Simulation summary

[r2SCAN+rVV10] TlCa3I8 (R-3m, No. 166): energy above the ground-state hull = 38 meV atom⁻¹, E_coh = 3.19 eV atom⁻¹, DOS(EF) = 0.33 per eV per atom, bare electronic specific heat coefficient γ = 9.2 mJ/(mol K²), ρ = 4.59 g cm⁻³, SOC-corrected formation energy = -1.452 eV atom⁻¹
[DFT-r2SCAN] Nb6V3Ni3C2 (Imm2, No. 44): energy above the ground-state hull = 0.0 meV atom⁻¹, E_coh = 6.22 eV atom⁻¹, DOS(EF) = 0.60 per eV per atom, bare electronic specific heat coefficient γ = 19.9 mJ/(mol K²), ρ = 7.91 g cm⁻³
[DFT-r2SCAN] Mg17Al11Ge (Cm, No. 8): energy above the ground-state hull = 33 meV atom⁻¹, E_coh = 2.52 eV atom⁻¹, DOS(EF) = 0.31 per eV per atom, bare electronic specific heat coefficient γ = 21.2 mJ/(mol K²), ρ = 2.28 g cm⁻³
[DFT-r2SCAN] Cu4Au2Zn (I4/mmm, No. 139): energy above the ground-state hull = 78 meV atom⁻¹, E_coh = 3.43 eV atom⁻¹, DOS(EF) = 0.27 per eV per atom, bare electronic specific heat coefficient γ = 4.48 mJ/(mol K²), ρ = 11.6 g cm⁻³, SOC-corrected formation energy = -0.026 eV atom⁻¹
[r2SCAN+rVV10] Ca6Sn2NSe (Fm-3m, No. 225): energy above the ground-state hull = 76 meV atom⁻¹, E_coh = 3.91 eV atom⁻¹, DOS(EF) = 0.58 per eV per atom, bare electronic specific heat coefficient γ = 13.6 mJ/(mol K²), ρ = 3.52 g cm⁻³, SOC-corrected formation energy = -1.140 eV atom⁻¹
[DFT-r2SCAN] YSc2Mg5 (I4/mmm): energy above the ground-state hull = 6 meV atom⁻¹, E_coh = 2.65 eV atom⁻¹, DOS(EF) = 0.54 per eV per atom, bare electronic specific heat coefficient γ = 10.16 mJ/(mol K²), ρ = 2.60 g cm⁻³
[DFT-r2SCAN] CaCu2Al5 (Immm, No. 71): energy above the ground-state hull = 0.0 meV atom⁻¹, E_coh = 3.80 eV atom⁻¹, DOS(EF) = 0.25 per eV per atom, bare electronic specific heat coefficient γ = 4.72 mJ/(mol K²), ρ = 3.66 g cm⁻³
[DFT-r2SCAN] LaYCo (P21/m, No. 11): energy above the ground-state hull = 90 meV atom⁻¹, E_coh = 4.25 eV atom⁻¹, DOS(EF) = 1.07 per eV per atom, bare electronic specific heat coefficient γ = 7.53 mJ/(mol K²), ρ = 5.98 g cm⁻³
[DFT-r2SCAN] HfWMn4 (F-43m, No. 216): energy above the ground-state hull = 116 meV atom⁻¹, E_coh = 4.52 eV atom⁻¹, DOS(EF) = 0.70 per eV per atom, bare electronic specific heat coefficient γ = 9.90 mJ/(mol K²), ρ = 11 g cm⁻³, SOC-corrected formation energy = 0.022 eV atom⁻¹
[DFT-r2SCAN] holmium digallide (HoGa2) (P6/mmm, No. 191): energy above the ground-state hull = 0.0 meV atom⁻¹, DOS(EF) = 0.35 per eV per atom, bare electronic specific heat coefficient γ = 2.46 mJ/(mol K²), ρ = 8.27 g cm⁻³
[DFT-r2SCAN] Sc4Ni3Si (Pmm2, No. 25): energy above the ground-state hull = 53 meV atom⁻¹, E_coh = 4.89 eV atom⁻¹, DOS(EF) = 0.89 per eV per atom, bare electronic specific heat coefficient γ = 16.80 mJ/(mol K²), ρ = 4.72 g cm⁻³
[r2SCAN+rVV10] Ca4InN (Cmcm, No. 63): energy above the ground-state hull = 13 meV atom⁻¹, E_coh = 3.43 eV atom⁻¹, DOS(EF) = 0.35 per eV per atom, bare electronic specific heat coefficient γ = 4.92 mJ/(mol K²), ρ = 3.04 g cm⁻³
[DFT-r2SCAN] La2CoNi3Sb4 (P-4m2, No. 115): energy above the ground-state hull = 32 meV atom⁻¹, E_coh = 4.37 eV atom⁻¹, DOS(EF) = 0.32 per eV per atom, bare electronic specific heat coefficient γ = 7.5 mJ/(mol K²), ρ = 8.15 g cm⁻³, SOC-corrected formation energy = -0.694 eV atom⁻¹
[DFT-r2SCAN] Nb2Ga5 (P4/mbm, No. 127): energy above the ground-state hull = 51 meV atom⁻¹, E_coh = 4.18 eV atom⁻¹, DOS(EF) = 0.36 per eV per atom, bare electronic specific heat coefficient γ = 6.02 mJ/(mol K²), ρ = 7.45 g cm⁻³
[DFT-r2SCAN] ordered NiSb0.5As1.5 (Pm, No. 6): energy above the ground-state hull = 23 meV atom⁻¹, E_coh = 3.64 eV atom⁻¹, DOS(EF) = 0.38 per eV per atom, bare electronic specific heat coefficient γ = 2.70 mJ/(mol K²), ρ = 7.36 g cm⁻³, SOC-corrected formation energy = -0.234 eV atom⁻¹
[DFT-r2SCAN] Zr5Ge3B (P63/mcm, No. 193): energy above the ground-state hull = 20 meV atom⁻¹, E_coh = 6.05 eV atom⁻¹, DOS(EF) = 0.54 per eV per atom, bare electronic specific heat coefficient γ = 11.52 mJ/(mol K²), ρ = 7.01 g cm⁻³
[DFT-r2SCAN] ScCo2NiC (P4/mmm, No. 123): energy above the ground-state hull = 103 meV atom⁻¹, E_coh = 5.35 eV atom⁻¹, DOS(EF) = 0.33 per eV per atom, bare electronic specific heat coefficient γ = 3.95 mJ/(mol K²), ρ = 6.79 g cm⁻³
[DFT-r2SCAN] CaFeRuGe2 (I-4m2): energy above the ground-state hull = 19 meV atom⁻¹, E_coh = 4.60 eV atom⁻¹, DOS(EF) = 0.38 per eV per atom, bare electronic specific heat coefficient γ = 4.45 mJ/(mol K²), ρ = 6.53 g cm⁻³
[DFT-r2SCAN] LaPd2Cu3 (Cmmm, No. 65): energy above the ground-state hull = 0.0 meV atom⁻¹, E_coh = 4.43 eV atom⁻¹, DOS(EF) = 0.33 per eV per atom, bare electronic specific heat coefficient γ = 4.62 mJ/(mol K²), ρ = 9.08 g cm⁻³
[DFT-r2SCAN] BaSrGe4 (Immm): energy above the ground-state hull = 89 meV atom⁻¹, E_coh = 3.74 eV atom⁻¹, DOS(EF) = 0.40 per eV per atom, bare electronic specific heat coefficient γ = 5.64 mJ/(mol K²), ρ = 5.26 g cm⁻³
[DFT-r2SCAN] CaNi3Zn2 (P6/mmm, No. 191): energy above the ground-state hull = 0.0 meV atom⁻¹, E_coh = 3.42 eV atom⁻¹, DOS(EF) = 0.53 per eV per atom, bare electronic specific heat coefficient γ = 7.50 mJ/(mol K²), ρ = 6.60 g cm⁻³
[DFT-r2SCAN] Pd8Bi2Se (C2/m): energy above the ground-state hull = 58 meV atom⁻¹, E_coh = 3.82 eV atom⁻¹, DOS(EF) = 0.40 per eV per atom, bare electronic specific heat coefficient γ = 10.4 mJ/(mol K²), ρ = 11.78 g cm⁻³, SOC-corrected formation energy = -0.158 eV atom⁻¹
[DFT-r2SCAN] BaMn2AsN2 (P-1): energy above the ground-state hull = 187 meV atom⁻¹, E_coh = 4.13 eV atom⁻¹, DOS(EF) = 0.10 per eV per atom, bare electronic specific heat coefficient γ = 1.32 mJ/(mol K²), ρ = 4.95 g cm⁻³
[DFT-r2SCAN] Zr6CoZn5 (Immm): energy above the ground-state hull = 14 meV atom⁻¹, E_coh = 4.16 eV atom⁻¹, DOS(EF) = 0.53 per eV per atom, bare electronic specific heat coefficient γ = 15.1 mJ/(mol K²), ρ = 7.13 g cm⁻³